crystal & symmetry & theory & result \\
\hline
Si₂O₃ClF & R3m & r²SCAN+rVV10 & exfoliation energy (E_exf) 10.9 meV Å⁻² \\
BaNa₄Te₂ & R3m & r²SCAN+rVV10 & spectral width of the transparent region above the lowest plasmon frequency 1.34 eV; width of the hyperbolic energy window 1.08 eV; CIE 1976 a,b chroma 19; CIE 1976 lightness (L*) 52; CIELAB a* -1; CIE 1976 colour parameter b* 19 \\
CrLiS₂ & P-3m1 & r²SCAN & E_form -1.30 eV per atom \\
Ru₄GdSi₄ & P4/nmm & GGA-PBE & volume per atom 15.1 A^3/atom \\